Computed values

With r2SCAN+rVV10, we obtain for a VSbO<sub>5</sub>(010) slab in P2/c a surface semilocal ionization energy of 8.02 eV and a surface semilocal EA of 6.28 eV.